First-principles data

Task: estimate the r²SCAN, with independent particles result for YHfN2 (space group R-3m).
Answer: film k at 365 nm 0.54 and Re(ñ) of the film at 365 nm 2.18

Q: What does r²SCAN, with independent particles give for Mn3Pt7 (space group C2/m)?
A: The film k at 365 nm is 3.40 and the Re(ñ) of the film at 365 nm is 2.21.

Q: What does r²SCAN, with independent particles give for Ta2WAu3 (space group P4/mmm)?
A: The film k at 365 nm is 2.99 and the Re(ñ) of the film at 365 nm is 3.10.

Q: What does r²SCAN, with independent particles give for TaAs6O12 (space group R-3)?
A: The film k at 365 nm is 0.04 and the Re(ñ) of the film at 365 nm is 2.06.

Task: estimate the r²SCAN with the gap of HSE06, with independent particles result for wolframite-type ScNbO4 (space group P2/c).
Answer: film k at 365 nm 0.00 and Re(ñ) of the film at 365 nm 2.33

Q: What does r²SCAN with the gap of HSE06, with independent particles give for cubic silver oxide (space group Pn-3m)?
A: The film k at 365 nm is 0.16 and the Re(ñ) of the film at 365 nm is 3.14.

Q: What does r²SCAN with the gap of HSE06, with independent particles give for LiPr4IrO8 (space group Cmmm)?
A: The film k at 365 nm is 0.12 and the Re(ñ) of the film at 365 nm is 2.35.

Q: What does r²SCAN, with independent particles give for Tb2Rh6Si (space group Fm-3m)?
A: The film k at 365 nm is 2.54 and the Re(ñ) of the film at 365 nm is 2.42.

Task: estimate the r²SCAN, with independent particles result for Hf5C4N (space group C2/m).
Answer: film k at 365 nm 1.63 and Re(ñ) of the film at 365 nm 2.74

Q: What does r²SCAN, with independent particles give for ordered In0.25Al0.75Bi (space group I-42m)?
A: The film k at 365 nm is 2.80 and the Re(ñ) of the film at 365 nm is 4.03.